Simulation summary

When AgNaF3 in P2_1/c, #14 is calculated with DFT (r2SCAN), the electron effective mass m_n* (density of states) is 9.9 m₀, the conduction-band effective DOS at room temperature is 7.8e+20 per cm³, the separation between the lowest conduction band and the next one of the same spin is 0.00 eV, the hole effective mass is 4.9 m₀, the hole DOS effective mass is 4.3 m₀ and the effective DOS N_v (T = 300 K) is 2.2e+20 per cm³.
When NiReF6 in R-3 is calculated with hybrid DFT (HSE06), the max. abs. magnetic moment per Ni atom (within atomic spheres) is 1.76 μ_B and the max. abs. magnetic moment per Re atom (within atomic spheres) is 1.51 μ_B.
When BiCa5P2 in I4/mcm, #140 is calculated with r2SCAN+rVV10, the V_zz at the Bi nucleus is -8.64 ×10²¹ V/m², the quadrupole asymmetry parameter for bismuth is 0.00, the magnitude of the Bi quadrupole coupling constant is 88.2 MHz, the Bi NQR frequency ν_NQR (highest line) is 14.7 MHz, the V_zz at the P nucleus is -1.79 ×10²¹ V/m² and the quadrupole asymmetry parameter for phosphorus is 0.11.
When CrWV4 in P4/mmm, #123 is calculated with DFT (r2SCAN), the wavenumber of the lowest-lying optical phonon at the Brillouin zone centre (negative if imaginary) is -48.22 cm-1.
We ran DFT (r2SCAN) on InGdO2 in C2/c, #15 and found that its calculated E_g^dir is 0.41 eV.
When Y6Te3SeS2 in C2/m is calculated with r2SCAN+rVV10, the elastic constant C44 is 60.8 GPa, the elastic constant C55 is 60.9 GPa, the elastic constant C66 is 38.2 GPa, the elastic constant C15 is -27.4 GPa, the elastic constant C25 is 27.4 GPa and the elastic constant C35 is 0.2 GPa.
When Ba2Nb6O21Te2 in C2/m, #12 is calculated with DFT (r2SCAN), the V_zz at the Ba nucleus is 10.2 ×10²¹ V/m², the quadrupole asymmetry parameter for barium is 0.04, the magnitude of the Ba quadrupole coupling constant is 58.2 MHz, the Ba NQR frequency ν_NQR (highest line) is 29.1 MHz, the V_zz at the Te nucleus is -47.9 ×10²¹ V/m² and the quadrupole asymmetry parameter for tellurium is 0.04.
When LuSc2ZnN in P4/mmm is calculated with DFT (PBEsol), the incompressibility is 108 GPa.